Calculated properties

crystal, space group, case, theory, remark, result
Ta7Mo, R-3m, -, DFT (r2SCAN), -, density of states at the Fermi energy including spin-orbit interaction 1.09 per eV per atom
melt-quenched amorphous Ga40O60, -, Ag interstitial defect (Ag_i), hybrid DFT (HSE06), this method failed its lab check; a learned potential made the glass; only 3 of 6 sites gave a value, standard deviation of the (+1/-1) trap level above E_V among sites 0.35 eV